{"formula": "Ba3Al2Ge2", "sg": "Immm", "xc": "LDA", "conventional cell volume [Å³]": 415.7, "number of formula units Z": 2}